DFT (r2SCAN) run on Sc5Ir6In (Immm) finished: permittivity at 633 nm (ε1) = -6.6, permittivity at 633 nm (ε2) = 15
DFT (r2SCAN) run on BaCoAl4Si2 (P4/mmm) finished: permittivity at 633 nm (ε1) = 8.6, permittivity at 633 nm (ε2) = 22
DFT (r2SCAN) run on CaLa2Pt9 (R-3m) finished: permittivity at 633 nm (ε1) = -4.7, permittivity at 633 nm (ε2) = 22
r2SCAN+rVV10 run on BaAuSb (P-6m2) finished: permittivity at 633 nm (ε1) = 14, permittivity at 633 nm (ε2) = 26
DFT (r2SCAN) run on BaMgAgZn2 (Imm2) finished: permittivity at 633 nm (ε1) = -12, permittivity at 633 nm (ε2) = 8.3
DFT (r2SCAN) run on SrYPd2In4 (Amm2) finished: permittivity at 633 nm (ε1) = -1.4, permittivity at 633 nm (ε2) = 19
DFT (r2SCAN) run on HfTiZn (P4/nmm) finished: permittivity at 633 nm (ε1) = 5.2, permittivity at 633 nm (ε2) = 24
DFT (r2SCAN) run on YSc2ZrS4 (P2/m) finished: permittivity at 633 nm (ε1) = -8.9, permittivity at 633 nm (ε2) = 3.0
DFT (r2SCAN) run on Nb4GaC2S (P-6m2) finished: permittivity at 633 nm (ε1) = -1.4, permittivity at 633 nm (ε2) = 15
r2SCAN+rVV10 run on PdNF (P-1) finished: permittivity at 633 nm (ε1) = 5.2, permittivity at 633 nm (ε2) = 1.9
DFT (r2SCAN) run on LaY2Ag2Al7 (R-3m) finished: permittivity at 633 nm (ε1) = -0.05, permittivity at 633 nm (ε2) = 27
DFT (r2SCAN) run on SrPt2Zn (R-3m) finished: permittivity at 633 nm (ε1) = -1.1, permittivity at 633 nm (ε2) = 17
DFT (r2SCAN) run on HfTi2Pd2 (I4/mmm) finished: permittivity at 633 nm (ε1) = -5.8, permittivity at 633 nm (ε2) = 24
DFT (r2SCAN) run on SrCu5Au7 (Imm2) finished: permittivity at 633 nm (ε1) = -10, permittivity at 633 nm (ε2) = 11
DFT (r2SCAN) run on Y2Mg3 (P4/mmm) finished: permittivity at 633 nm (ε1) = -8.2, permittivity at 633 nm (ε2) = 16
DFT (r2SCAN) run on PdAuAl (P-1) finished: permittivity at 633 nm (ε1) = -6.7, permittivity at 633 nm (ε2) = 14